Simulation summary

r²SCAN+U run on tetragonal SrCoCmO4 (space group I4mm) finished: Vzz(Sr) = -3.00 ×10²¹ V/m², asymmetry parameter η of the Sr EFG tensor = 0.00, magnitude of the Sr quadrupole coupling constant = 22.1 MHz, highest Sr NQR frequency = 3.69 MHz, Vzz(Co) = 2.45 ×10²¹ V/m², asymmetry parameter η of the Co EFG tensor = 0.22
r2SCAN run on orthorhombic PtRh5Ti2 (space group Pbam) finished: Vzz(Ti) = 0.08 ×10²¹ V/m², asymmetry parameter η of the Ti EFG tensor = 0.66, magnitude of the Ti quadrupole coupling constant = 0.451 MHz, highest Ti NQR frequency = 0.092 MHz
r2SCAN run on rhombohedral AlZnPd2Sc4 (space group R-3m) finished: Vzz(Pd) = 0.20 ×10²¹ V/m², asymmetry parameter η of the Pd EFG tensor = 0.00, magnitude of the Pd quadrupole coupling constant = 3.14 MHz, highest Pd NQR frequency = 0.943 MHz, Vzz(Zn) = 0.97 ×10²¹ V/m², asymmetry parameter η of the Zn EFG tensor = 0.00
r2SCAN run on hexagonal Co3CaSi2 (space group P6/mmm) finished: Vzz(Ca) = 1.42 ×10²¹ V/m², asymmetry parameter η of the Ca EFG tensor = 0.11, magnitude of the Ca quadrupole coupling constant = 1.40 MHz, highest Ca NQR frequency = 0.300 MHz, Vzz(Co) = 5.27 ×10²¹ V/m², asymmetry parameter η of the Co EFG tensor = 0.19
r2SCAN run on RuB (space group P63/mmc) finished: Vzz(Ru) = -5.81 ×10²¹ V/m², asymmetry parameter η of the Ru EFG tensor = 0.00, magnitude of the Ru quadrupole coupling constant = 64.6 MHz, highest Ru NQR frequency = 19.4 MHz, Vzz(B) = -0.54 ×10²¹ V/m², asymmetry parameter η of the B EFG tensor = 0.00
r2SCAN run on hexagonal SnCuP (space group P-6m2) finished: Vzz(Cu) = 6.53 ×10²¹ V/m², asymmetry parameter η of the Cu EFG tensor = 0.00, magnitude of the Cu quadrupole coupling constant = 34.7 MHz, highest Cu NQR frequency = 17.4 MHz, Vzz(Sn) = 4.68 ×10²¹ V/m², asymmetry parameter η of the Sn EFG tensor = 0.00
r²SCAN+U run on rhombohedral Rh3NiRb2F12 (space group R-3m) finished: Vzz(Rb) = 0.07 ×10²¹ V/m², asymmetry parameter η of the Rb EFG tensor = 0.00, magnitude of the Rb quadrupole coupling constant = 0.211 MHz, highest Rb NQR frequency = 0.105 MHz, Vzz(Ni) = 0.70 ×10²¹ V/m², asymmetry parameter η of the Ni EFG tensor = 0.00
r²SCAN+rVV10 run on monoclinic ordered Rb1.5Na0.5PaTe3 (space group C2/m) finished: Vzz(Na) = 0.164 ×10²¹ V/m², asymmetry parameter η of the Na EFG tensor = 0.43, magnitude of the Na quadrupole coupling constant = 0.412 MHz, highest Na NQR frequency = 0.212 MHz
r²SCAN+rVV10 run on orthorhombic BaGeP (space group Pmma) finished: Vzz(Ba) = 8.71 ×10²¹ V/m², asymmetry parameter η of the Ba EFG tensor = 0.65, magnitude of the Ba quadrupole coupling constant = 49.7 MHz, highest Ba NQR frequency = 26.5 MHz, Vzz(Ge) = -15.5 ×10²¹ V/m², asymmetry parameter η of the Ge EFG tensor = 0.29
r²SCAN+rVV10 run on triclinic C14H14O3S (space group P-1) finished: Vzz(S) = 1.40 ×10²¹ V/m², asymmetry parameter η of the S EFG tensor = 0.64, magnitude of the S quadrupole coupling constant = 2.34 MHz, highest S NQR frequency = 1.25 MHz
r2SCAN run on monoclinic Sn5GaMg6 (space group P2/m) finished: Vzz(Ga) = -4.60 ×10²¹ V/m², asymmetry parameter η of the Ga EFG tensor = 0.35, magnitude of the Ga quadrupole coupling constant = 19.0 MHz, highest Ga NQR frequency = 9.70 MHz
r²SCAN+U run on rhombohedral Ca2Fe3SbP6O24 (space group R3) finished: Vzz(Sb) = -0.25 ×10²¹ V/m², asymmetry parameter η of the Sb EFG tensor = 0.00, magnitude of the Sb quadrupole coupling constant = 3.33 MHz, highest Sb NQR frequency = 0.999 MHz
r2SCAN run on Pd7Cu2Au3 (space group Fmmm) finished: Vzz(Cu) = -0.38 ×10²¹ V/m², asymmetry parameter η of the Cu EFG tensor = 0.37, magnitude of the Cu quadrupole coupling constant = 2.02 MHz, highest Cu NQR frequency = 1.03 MHz
r2SCAN run on hexagonal Cu2Rh3La (space group P6/mmm) finished: Vzz(Cu) = -4.05 ×10²¹ V/m², asymmetry parameter η of the Cu EFG tensor = 0.00, magnitude of the Cu quadrupole coupling constant = 21.6 MHz, highest Cu NQR frequency = 10.8 MHz
r²SCAN+rVV10 run on orthorhombic chromic anhydride (space group Pmc2_1) finished: Vzz(Cr) = 5.51 ×10²¹ V/m², asymmetry parameter η of the Cr EFG tensor = 0.08, magnitude of the Cr quadrupole coupling constant = 20.0 MHz, highest Cr NQR frequency = 10.0 MHz
r2SCAN run on rhombohedral strontium tin oxide (space group R-3c) finished: Vzz(O) = 9.32 ×10²¹ V/m², asymmetry parameter η of the O EFG tensor = 0.04, magnitude of the O quadrupole coupling constant = 5.77 MHz, highest O NQR frequency = 1.73 MHz
r2SCAN run on TiCu9In2 (space group R-3m) finished: Vzz(Ti) = 1.68 ×10²¹ V/m², asymmetry parameter η of the Ti EFG tensor = 0.31, magnitude of the Ti quadrupole coupling constant = 10.0 MHz, highest Ti NQR frequency = 2.12 MHz, Vzz(In) = 1.06 ×10²¹ V/m², asymmetry parameter η of the In EFG tensor = 0.08
r2SCAN run on rhombohedral Ag3BaF12 (space group R-3c) finished: Vzz(Ag) = -14.8 ×10²¹ V/m², asymmetry parameter η of the Ag EFG tensor = 0.13, Vzz(Ba) = 4.84 ×10²¹ V/m², asymmetry parameter η of the Ba EFG tensor = 0.00, magnitude of the Ba quadrupole coupling constant = 27.6 MHz, highest Ba NQR frequency = 13.8 MHz
r2SCAN run on Ga2Al4O9 (space group P-3c1) finished: Vzz(Ga) = 2.54 ×10²¹ V/m², asymmetry parameter η of the Ga EFG tensor = 0.00, magnitude of the Ga quadrupole coupling constant = 10.5 MHz, highest Ga NQR frequency = 5.26 MHz
r²SCAN+rVV10 run on monoclinic BaC2O4·2H2O (space group P2_1/c) finished: Vzz(Ba) = 4.65 ×10²¹ V/m², asymmetry parameter η of the Ba EFG tensor = 0.61, magnitude of the Ba quadrupole coupling constant = 26.5 MHz, highest Ba NQR frequency = 14.1 MHz
r2SCAN run on tetragonal Fr2ThAs2O8 (space group I4_1/amd) finished: Vzz(Fr) = 45.3 ×10²¹ V/m², asymmetry parameter η of the Fr EFG tensor = 0.80, Vzz(Th) = -1.91 ×10²¹ V/m², asymmetry parameter η of the Th EFG tensor = 0.00, magnitude of the Th quadrupole coupling constant = 143 MHz, highest Th NQR frequency = 43.0 MHz
r2SCAN run on tetragonal AuRhSc2 (space group P4/mmm) finished: Vzz(Sc) = -0.82 ×10²¹ V/m², asymmetry parameter η of the Sc EFG tensor = 0.02, magnitude of the Sc quadrupole coupling constant = 4.37 MHz, highest Sc NQR frequency = 0.937 MHz, Vzz(Rh) = -1.69 ×10²¹ V/m², asymmetry parameter η of the Rh EFG tensor = 0.00
r2SCAN run on rhombohedral Sn2In2Rh3 (space group R-3m) finished: Vzz(In) = -9.26 ×10²¹ V/m², asymmetry parameter η of the In EFG tensor = 0.00, magnitude of the In quadrupole coupling constant = 173 MHz, highest In NQR frequency = 28.8 MHz, Vzz(Sn) = 12.5 ×10²¹ V/m², asymmetry parameter η of the Sn EFG tensor = 0.00
r²SCAN+rVV10 run on hexagonal tricesium monoxide (space group P6_3/mcm) finished: Vzz(Cs) = 14.3 ×10²¹ V/m², asymmetry parameter η of the Cs EFG tensor = 0.63, magnitude of the Cs quadrupole coupling constant = 1.19 MHz, highest Cs NQR frequency = 0.244 MHz, Vzz(O) = -1.54 ×10²¹ V/m², asymmetry parameter η of the O EFG tensor = 0.00